When CoNSe (space group C2/m) is calculated with r2SCAN+U+rVV10 and HSE06, the total (electronic + ionic) dielectric constant is 7.2.